First-principles data

Compound; Symmetry; Method; Result
Sn2SiSe4; P21/c; r2SCAN+rVV10; "electron effective mass m* along a direction tilted 25° from the reciprocal axis a* 0.26 m_e; conduction-band effective mass along b 0.50 m_e; effective mass of electrons at an angle of 2° to [10−1] 2.6 m_e"
C10H16N4O2; P-1; r2SCAN+rVV10; "effective mass of electrons at an angle of 9° to [101] 14 m_e; electron effective mass at 20° from the normal to the ac plane 44 m_e"
FrI2F; P4/mmm; r2SCAN+rVV10; "electron mass m* in the basal (ab) plane 1.3 m_e; effective electron mass in the c direction 0.13 m_e"
Cs2PdH2; I4/mmm; r2SCAN+rVV10; "electron mass m* in the basal (ab) plane 0.34 m_e; effective electron mass in the c direction 0.59 m_e"
GdErO2Se; P3m1; r²SCAN; "electron mass m* in the basal (ab) plane 0.92 m_e; effective electron mass in the c direction 0.84 m_e"
BiCmV2O8; I-4m2; r²SCAN; "electron mass m* in the basal (ab) plane 1.8 m_e; effective electron mass in the c direction 1.3 m_e"
V5S8; C2/m; r²SCAN; "effective electron mass at 10° to the ab-plane normal 5.5 m_e; conduction-band effective mass along b 7.0 m_e; effective mass of electrons at an angle of 10° to the crystallographic a axis 11 m_e"
MgFeO3; R-3; r2SCAN+U; electron mass m* in the basal (ab) plane 5.5 m_e